DFT (r2SCAN) gives BaAl4O7 (barium aluminum oxide) [Pmn2_1] a constant-volume specific heat capacity at 298 K of 0.562 J/(g K).

hybrid DFT (HSE06) predicts that ordered Sn0.5Si2.5N4 [I-4] has a computed smallest direct gap of 4.993 eV.

DFT (r2SCAN) predicts that intermetallic YPdSn2 [P4/nmm] has a per-atom electron population of the occupied Sn(5p) states of 2.8 and a centre of gravity of the occupied Sn 5p states with respect to the Fermi energy of -3.16 eV.

hybrid DFT (HSE06) gives Rb2SeOF4 [Cmcm] a computed minimum vertical gap between the valence and conduction bands of 6.87 eV and a computed electronic band gap Eg with SOC included of 6.78 eV.

r2SCAN+rVV10 predicts that Ba7ZnBi2O2 [I4/mmm] has a magnitude of the Bi quadrupole coupling constant of 116 MHz, a highest pure quadrupole resonance frequency of bismuth of 19.3 MHz, an EFG tensor eigenvalue Vzz for O of 2.14 ×10²¹ V/m², an electric field gradient asymmetry η at the oxygen nucleus of 0.00, a magnitude of the O quadrupole coupling constant of 1.32 MHz and a highest pure quadrupole resonance frequency of oxygen of 0.397 MHz.

r2SCAN+U gives the (110) surface of V2SiO4 [Fd-3m] (ending in half a plane of V over O) a computed E_gap at the surface of 0.73 eV.

DD-RSH-CAM predicts that O on N's site in Ti3O3N2 [Cmcm] (remark: further charges may be stable) has a trap level Et − Ev (0/+1) of 3.23 eV and a trap depth Ec − Et (0/+1) of 0.01 eV.

DFT (r2SCAN) predicts that a (100)-oriented surface of Ba2InTaO6 (barium indium tantalum oxide) [Fm-3m] (top layer O, then 2 Ba and, on the other side, top layer InTaO4, then O) has a mean surface energy γ of 1.20 J m-2, an energy of filled surface states above the top of the valence band of 0.63 eV and a mean direction-averaged surface stress (tensile positive) of 2.2 N/m.